Calculated properties

RbSrZnCl5 (C2/c) was studied in r²SCAN+rVV10, where its electric field gradient Vzz at Rb equals 4.65 ×10²¹ V/m², its EFG asymmetry (Rb) equals 0.65, its Rb quadrupolar coupling magnitude equals 15.0 MHz, its highest Rb NQR frequency equals 8.02 MHz, its electric field gradient Vzz at Sr equals -7.08 ×10²¹ V/m² and its EFG asymmetry (Sr) equals 0.22.

Within r2SCAN meta-GGA, Sc2P3N7 (P-421m) is found to have an atomic volume of 10 Å3/atom.

Within DFT (PBEsol), MgAg2Cu (I4/mmm) is found to have a DOS near EF (about ±0.2 eV) of 0.294 states/eV per atom, an average vF of 12.03 10⁵ m/s, an isotropic shear modulus μ (Hill approximation) of 32.99 GPa, a Hill-averaged Young's modulus of 89.24 GPa, an elastic stiffness coefficient c11 of 124.8 GPa and an elastic stiffness coefficient c12 of 90.19 GPa.

Within HSE06 hybrid DFT, AgCuSc2O4 (P-6m2) is found to have a high-frequency relative permittivity of 4.73, an index of refraction of 2.18, a birefringence δ of 0.126, a below-gap reflectance of 0.137 and an optical polarizability of 14.0 Å³ per formula unit.

Within r2SCAN meta-GGA, AgInF6 (R-3) is found to have an elastic stiffness constant C11 of 50.9 GPa, an elastic stiffness constant C12 of 6.3 GPa, an elastic stiffness constant C13 of 31.2 GPa, an elastic stiffness constant C33 of 75.3 GPa, an elastic stiffness constant C44 of 41.0 GPa and an elastic stiffness constant C14 of -18.3 GPa.

K2Pd(IO3)6 (R-3) was studied in r2SCAN meta-GGA, where its electron occupation of the 2p subshell per oxygen atom equals 4.9 and its normalized first moment of the occupied O 2p projected density of states about the VBM equals -2.29 eV.

Within r2SCAN meta-GGA, Ti2RhSi2 (P4/mbm) is found to have an a-axis lattice constant of 6.108 angstrom, a c lattice constant of 3.892 angstrom, a mass density of 5.828 g/cm3, a mean nearest-neighbour distance of 2.457 angstrom and a minimum atomic pair distance r_min of 2.366 angstrom.

Within r²SCAN+U, CrSbO5 (C2/c) is found to have a Cr-projected mean phonon frequency of 405 cm-1, a Sb-projected mean phonon frequency of 219 cm-1 and an O-projected mean phonon frequency of 449 cm-1.